Compound  Space group  Method  Result
La3FeSb6  Cmme  r2SCAN  volume of the conventional unit cell (Z = 4) 1176 Å³
Zr3Sb  I-4  PBEsol  volume of the conventional unit cell 716.8 Å³; number of formula units Z 8
AlP  P42/mnm  r2SCAN+rVV10  volume of the conventional unit cell (8 atoms) 171.1 Å³
CoAl3  Cmcm  EAM (force field)  volume of the conventional unit cell (16 atoms) 242.9 Å³; volume per atom 15.18 Å³
BeZn4Te5  R3m  PBEsol  volume of the conventional unit cell (hexagonal axes) 802.0 Å³; number of atoms in the cell 30; volume per atom 26.73 Å³
CuCdBeGaTe4  I-4  r2SCAN  volume of the conventional unit cell (16 atoms) 444.0 Å³; volume per atom 27.75 Å³
InGaSb2  I-42d  r2SCAN+rVV10  volume of the conventional unit cell 502.1 Å³; number of formula units Z 4; volume per atom 31.38 Å³
chalcopyrite ZnGeAs2  -  r2SCAN  volume of the conventional unit cell (Z = 4) 360.5 Å³